Calculated properties

AgSc₃N (space group Imma, No. 74) by r²SCAN → reflectance (450 nm) 37 %, reflectance (550 nm) 40 %, reflectance (633 nm) 40 %, reflectance (650 nm) 39 %
AlCoFe₂ (space group P4mm, No. 99) by r²SCAN → reflectance (450 nm) 55 %, reflectance (550 nm) 56 %, reflectance (633 nm) 56 %, reflectance (650 nm) 55 %
Be₆Ir₅Li (space group Immm, No. 71) by r²SCAN → reflectance (450 nm) 52 %, reflectance (550 nm) 50 %, reflectance (633 nm) 51 %, reflectance (650 nm) 52 %
Ir₂Rh₃La₂B₄ (space group Fmmm, No. 69) by r²SCAN → reflectance (450 nm) 43 %, reflectance (550 nm) 47 %, reflectance (633 nm) 50 %, reflectance (650 nm) 51 %